Computed values

r2SCAN+rVV10 predicts that the (10-1) facet of C6H6O4 [P21/m] (terminated by O (out of CO2), with O, H, CO (out of CO2) and C2H beneath) has a theoretical Eg,surf of 4.33 eV.
r2SCAN meta-GGA predicts that the (100) facet of AgPdZr2F11 [C2/m] (F-terminated, with F and 2 F beneath) has a theoretical Eg,surf of 0.47 eV.
r2SCAN+U predicts that the (010) facet of FeV3O8 [Cm] (FeV3O8-terminated, with FeV3O8 beneath) has a theoretical Eg,surf of 0.86 eV.